Simulation summary

According to PET-OMat-S+D3(BJ) (machine-learned potential), wurtzite InSb (P63mc) has a unit cell volume (4 atoms) of 140.5 Å³.

According to PBE, D0a Cu3Al has a unit cell volume of 99.99 Å³ and a number of atoms in the cell of 8.

At the MACE-MPA-0 (machine-learned potential) level, B3PAsSb (No. 8) shows a unit cell volume of 174.3 Å³ and a number of atoms in the cell of 12.

At the r²SCAN level, Sr2Ir2GeSi (P4mm) shows a unit cell volume of 149.7 Å³, a number of formula units Z of 1 and a volume per atom of 24.96 Å³.

At the r2SCAN+D3(BJ) level, NaCuS (No. 194) shows a unit cell volume (Z = 2) of 102.3 Å³.

According to GFN1-xTB (tight binding), Ge3SiC (Cm) has a unit cell volume (20 atoms) of 375.1 Å³ and a volume per atom of 18.75 Å³.

According to r²SCAN, Mg2Ir3PtSn4 (No. 115) has a unit cell volume (Z = 1) of 204.1 Å³.

According to LDA, GaBNP (No. 156) has a unit cell volume (Z = 1) of 46.25 Å³ and a volume per atom of 11.56 Å³.

According to r²SCAN, Cu3TaO4 (Cmmm) has a unit cell volume (16 atoms) of 224.3 Å³ and a volume per atom of 14.02 Å³.

According to r²SCAN, In5GaP4As2 (No. 156) has a unit cell volume (Z = 1) of 308.6 Å³.

According to r²SCAN, Zr4Ni3As8 (No. 115) has a unit cell volume (15 atoms) of 255.8 Å³.

At the r²SCAN level, Mn2PdS4 (Fd-3m) shows a unit cell volume of 994.0 Å³ and a number of atoms in the cell of 56.